Calculated properties

Calculations on KTaO₂ (P6₃/mmc, No. 194) with DFT (r2SCAN) yield a volume of the unit cell (Z = 2) of 100.2 Å³.

Calculations on TiWCN (P3m1, No. 156) with PET-MAD-S 1.6 (machine-learned potential) yield a unit cell volume (Z = 2) of 82.33 Å³.

With PET-MAD-S 1.6 (machine-learned potential), we obtain for WZ aluminum arsenide a unit cell volume of 91.78 Å³ and a number of atoms in the cell of 4.

With DFT (r2SCAN), we obtain for AuCu3-type ScIn₃ (Pm-3m, No. 221) a conventional cell volume of 90.60 Å³ and a number of atoms in the cell of 4.

With DFT (r2SCAN), we obtain for Nb5ZnSb2 (I4/mcm) a volume of the conventional unit cell of 582.1 Å³, a number of atoms in the cell of 32 and a volume per atom of 18.19 Å³.

With mBEEF, we obtain for tantalum digermanide (P4/nmm, No. 129) a volume of the unit cell of 98.54 Å³ and a number of atoms in the cell of 6.

With DFT (r2SCAN), we obtain for Cu₃In₂GaTe₆ (Cm, No. 8) a unit cell volume of 703.9 Å³ and a number of atoms in the cell of 24.

With SevenNet-l3i5 (machine-learned potential), we obtain for Zr₃MoSe₆ (R-3, No. 148) a cell volume V (hexagonal axes) of 678.4 Å³ and a number of formula units Z of 3.

Calculations on Nb5Mo3 (P4/mmm) with DFT (PBEsol) yield a cell volume V (Z = 1) of 132.5 Å³.

Calculations on LiZnAs (Cmc21) with r2SCAN+D3(BJ)-ATM yield a conventional cell volume of 195.5 Å³, a number of formula units Z of 4 and a volume per atom of 16.29 Å³.

With PET-OMAD-S (machine-learned potential), we obtain for double perovskite Ba₂LiOsO₆ a cell volume of 519.6 Å³, a number of formula units Z of 4 and a volume per atom of 12.99 Å³.

With hybrid DFT (HSE06), we obtain for Be3HgS3Se (P3m1) a conventional cell volume (8 atoms) of 139.9 Å³ and a volume per atom of 17.49 Å³.

Calculations on AuNbSe4 (C2/m) with r2SCAN+rVV10 yield a cell volume V (144 atoms) of 3324 Å³.

With r2SCAN+rVV10, we obtain for Cs₂LaYSe₄ (P-3m1, No. 164) a volume of the unit cell (Z = 1) of 270.1 Å³ and a volume per atom of 33.76 Å³.

Calculations on Ag₃Sn (Fm-3m, No. 225) with DFT (r2SCAN) yield a unit cell volume of 303.8 Å³ and a number of atoms in the cell of 16.

Calculations on ZrSn₂S₄Se₂ (Cm, No. 8) with rev-vdW-DF2 yield a volume of the conventional unit cell of 442.0 Å³, a number of atoms in the cell of 18 and a volume per atom of 24.55 Å³.

Calculations on HfPdFeGa (I-4m2, No. 119) with PET-OMat-S (machine-learned potential) yield a volume of the unit cell of 121.9 Å³ and a number of formula units Z of 2.

Calculations on ScRu₂P₂ (I4/mmm, No. 139) with hybrid DFT (HSE06) yield a conventional cell volume (Z = 2) of 144.9 Å³.

With r2SCAN+U, we obtain for Na₇Mn₂Cl₈F₃ (Pmm2, No. 25) a unit cell volume of 421.6 Å³, a number of atoms in the cell of 20 and a volume per atom of 21.08 Å³.

With DFT (r2SCAN), we obtain for Pb₃Zn₃TeO₆(PO₄)₂ (P321, No. 150) a volume of the unit cell of 317.6 Å³, a number of formula units Z of 1 and a volume per atom of 13.81 Å³.

With DFT (PBE), we obtain for LuV₄Si₂ (P4₂/mnm, No. 136) a unit cell volume (Z = 2) of 218.7 Å³ and a volume per atom of 15.62 Å³.

Calculations on SrMgPtSi₂ (F222, No. 22) with DFT (r2SCAN) yield a unit cell volume of 386.7 Å³ and a number of atoms in the cell of 20.

Calculations on SnSi₇GeC (Cm, No. 8) with hybrid DFT (HSE06) yield a unit cell volume (20 atoms) of 383.5 Å³.

With r2SCAN+rVV10, we obtain for RbSnI₂Br (P2₁/m, No. 11) a unit cell volume of 426.0 Å³, a number of formula units Z of 2 and a volume per atom of 42.60 Å³.

With DFT (r2SCAN), we obtain for Zn₁₂Sn₅Si₇N₂₄ (C2, No. 5) a unit cell volume of 1103 Å³, a number of atoms in the cell of 96 and a volume per atom of 11.49 Å³.

With optB88-vdW, we obtain for LaZr₂Ir₂ (I4/mmm, No. 139) a unit cell volume of 229.8 Å³ and a number of atoms in the cell of 10.

With DFT (r2SCAN), we obtain for PdRh₃Ni₄As₂P₂ (I4mm, No. 107) a cell volume (Z = 2) of 304.4 Å³.

Calculations on Hf2ZrTaN4 (P3m1) with DFT (PBEsol) yield a volume of the conventional unit cell (8 atoms) of 89.77 Å³.

With DFT (r2SCAN), we obtain for Sc5O2 (C2/c) a volume of the unit cell of 467.9 Å³, a number of formula units Z of 4 and a volume per atom of 16.71 Å³.

Calculations on MnPt₇ (I4/mmm, No. 139) with DFT (PBEsol) yield a unit cell volume of 237.0 Å³ and a number of atoms in the cell of 16.

Calculations on ZrSnTe₃ (P2₁/m, No. 11) with hybrid DFT (HSE06) yield a unit-cell volume (10 atoms) of 354.8 Å³.

Calculations on LiMgAuC₄ (C2, No. 5) with DFT (r2SCAN) yield a volume of the conventional unit cell of 226.8 Å³ and a number of atoms in the cell of 14.